Task: estimate the r2SCAN meta-GGA result for monoclinic intermetallic Zr2CoGa3 (space group Cm).
Answer: total spin moment per formula unit 0.00 μB

Task: estimate the r2SCAN+U result for rhombohedral Mg2TaVO6 (magnesium tantalum vanadium oxide) (space group R3).
Answer: total spin moment per formula unit 0.00 μB

Q: What does r2SCAN meta-GGA give for tetragonal intermetallic ScTa3 (space group P4/nmm)?
A: The total spin moment per formula unit is 0.0 μB.

Q: What does r2SCAN0 give for hexagonal tantalum disilicide?
A: The total spin moment per formula unit is 0.00 μB.